First-principles data

Li$_7$TaO$_6$ [No. 146], F-on-O substitution, site 9b at 0.05 0.68 0.09 by r²SCAN with HSE06 band edges -> (0/1+) defect level above the top of the valence band 5.22 eV, (0/1+) defect level below the bottom of the conduction band 0.88 eV
AgMgGaSe$_3$ [No. 8], interstitial H by HSE06 hybrid DFT -> (1-/1+) defect level above the top of the valence band 1.09 eV, (1-/1+) defect level below the bottom of the conduction band 0.21 eV
zinc-blende GaAs [F-43m], As on Ga's site next to Cu on Ga's site by r2SCAN meta-GGA -> (0/1+) defect level above the top of the valence band 0.00 eV, (1-/0) defect level above the top of the valence band 0.76 eV
ordered Ga$_{0.875}$Al$_{0.125}$Sb [No. 216], C-on-Sb substitution, site 16e at 0.37 0.37 0.37 by HSE06 hybrid DFT -> (1-/0) defect level above the top of the valence band 0.02 eV, (1-/0) defect level below the bottom of the conduction band 0.91 eV
gallium monophosphide, Zn-on-Ga substitution paired with a vacancy on the Ga sublattice by r2SCAN meta-GGA (remark: Zn_Ga–v_Ga can rearrange into a lower defect) -> (4-/3-) defect level above the top of the valence band 1.46 eV
3R-molybdenum sulfoselenide [No. 160], interstitial H by r²SCAN+rVV10 with HSE06 band edges -> (0/1+) defect level above the top of the valence band 0.94 eV, (0/1+) defect level below the bottom of the conduction band 0.43 eV, (1-/0) defect level above the top of the valence band 1.29 eV, (1-/0) defect level below the bottom of the conduction band 0.07 eV
hawleyite (cadmium monosulfide), interstitial Cd by HSE06 hybrid DFT (remark: further charges may be stable) -> (1+/2+) defect level above the top of the valence band 2.00 eV, (1+/2+) defect level below the bottom of the conduction band 0.11 eV, (0/1+) defect level above the top of the valence band 2.08 eV, (0/1+) defect level below the bottom of the conduction band 0.03 eV
ordered Mg$_{0.25}$Cd$_{0.75}$O [No. 215], interstitial Mg by r²SCAN with HSE06 band edges (remark: further charges may be stable) -> (1+/2+) defect level above the top of the valence band 1.71 eV, (1+/2+) defect level below the bottom of the conduction band 0.12 eV, (0/1+) defect level above the top of the valence band 1.80 eV, (0/1+) defect level below the bottom of the conduction band 0.03 eV
Cs2GeCl6 [Fm-3m], Ga on Ge's site by r²SCAN+rVV10 with HSE06 band edges -> (0/1+) defect level above the top of the valence band 1.03 eV, (0/1+) defect level below the bottom of the conduction band 2.44 eV, (1-/0) defect level above the top of the valence band 1.23 eV, (1-/0) defect level below the bottom of the conduction band 2.23 eV
In6WO12 [R-3], Sn on In's site by r²SCAN with HSE06 band edges (remark: further charges may be stable) -> (0/1+) defect level above the top of the valence band 3.47 eV, (0/1+) defect level below the bottom of the conduction band 0.23 eV
Ca4MgSi2N6 [Fddd], Mg vacancy by r²SCAN with HSE06 band edges -> (2-/1-) defect level above the top of the valence band 1.08 eV, (2-/1-) defect level below the bottom of the conduction band 2.57 eV
non-crystalline Al$_2$O$_3$, interstitial F, mean over sites by r2SCAN meta-GGA (remark: the same calculation in HSE06 failed its lab check; a learned potential made the glass) -> (1-/0) defect level above the top of the valence band 0.17 eV
CdInPS [No. 160], vacancy on the In sublattice by HSE06 hybrid DFT (remark: further charges may be stable) -> (1+/3+) defect level above the top of the valence band 0.45 eV, (1+/3+) defect level below the bottom of the conduction band 1.13 eV, (2-/1+) defect level above the top of the valence band 1.40 eV, (2-/1+) defect level below the bottom of the conduction band 0.18 eV, (3-/2-) defect level above the top of the valence band 1.42 eV, (3-/2-) defect level below the bottom of the conduction band 0.16 eV
SrTe$_3$O$_8$ [No. 84], vacancy on the O sublattice, site 8k at 0.19 0.59 0.19 by DD-RSH-CAM -> (0/2+) defect level above the top of the valence band 1.99 eV, (0/2+) defect level below the bottom of the conduction band 2.55 eV
zircon-type hafnium(IV) silicate, Ti-on-Hf substitution by r2SCAN meta-GGA -> (1-/0) defect level above the top of the valence band 3.42 eV, (2-/1-) defect level above the top of the valence band 5.59 eV
CaY$_2$O$_4$ [No. 63], F-on-O substitution, site 4c at 0 0.47 0.25 by HSE06 hybrid DFT (remark: further charges may be stable) -> (0/1+) defect level above the top of the valence band 4.70 eV, (0/1+) defect level below the bottom of the conduction band 0.02 eV
BiCuW$_2$O$_8$ [No. 2], vacancy on the O sublattice, site 2i at 0.5 0.73 0.92 by HSE06 hybrid DFT -> (1+/2+) defect level above the top of the valence band 0.99 eV, (1+/2+) defect level below the bottom of the conduction band 1.36 eV, (0/1+) defect level above the top of the valence band 1.15 eV, (0/1+) defect level below the bottom of the conduction band 1.20 eV, (1-/0) defect level above the top of the valence band 1.33 eV, (1-/0) defect level below the bottom of the conduction band 1.02 eV
Ti$_3$GeO$_8$ [No. 21], interstitial Ti by HSE06 hybrid DFT -> (3+/4+) defect level above the top of the valence band 3.29 eV, (3+/4+) defect level below the bottom of the conduction band 0.67 eV, (2+/3+) defect level above the top of the valence band 3.65 eV, (2+/3+) defect level below the bottom of the conduction band 0.32 eV
clinopyroxene MgGeO3 [C2/c], interstitial O by HSE06 hybrid DFT -> (0/1+) defect level above the top of the valence band 0.73 eV, (0/1+) defect level below the bottom of the conduction band 3.86 eV, (2-/0) defect level above the top of the valence band 2.81 eV, (2-/0) defect level below the bottom of the conduction band 1.78 eV
tungsten sulfide selenide [No. 164], vanadium-on-W substitution by r²SCAN+rVV10 with HSE06 band edges -> (1-/0) defect level above the top of the valence band 0.10 eV, (1-/0) defect level below the bottom of the conduction band 1.29 eV
Mg$_3$Nb$_2$O$_8$ [No. 64], Li-on-Mg substitution, site 8e at 0.25 0.13 0.25 by HSE06 hybrid DFT (remark: further charges may be stable) -> (0/1+) defect level above the top of the valence band 0.32 eV, (0/1+) defect level below the bottom of the conduction band 5.79 eV, (1-/0) defect level above the top of the valence band 0.85 eV, (1-/0) defect level below the bottom of the conduction band 5.26 eV
beta-Cs$_2$I$_4$O$_{11}$, S-on-O substitution, site 4e at 0.4 0.03 0.61 by DD-RSH-CAM -> (2+/4+) defect level above the top of the valence band 2.23 eV, (2+/4+) defect level below the bottom of the conduction band 3.64 eV, (0/2+) defect level above the top of the valence band 2.36 eV, (0/2+) defect level below the bottom of the conduction band 3.51 eV
In$_2$GaF$_5$ [No. 15], vacancy on the F sublattice, site 8f at 0.06 0.31 0.16 by DD-RSH-CAM -> (1-/1+) defect level above the top of the valence band 2.63 eV, (1-/1+) defect level below the bottom of the conduction band 1.02 eV
BiSnSbO6 [P-31c], Sb vacancy by HSE06 hybrid DFT -> (5-/3-) defect level above the top of the valence band 1.52 eV, (5-/3-) defect level below the bottom of the conduction band 1.92 eV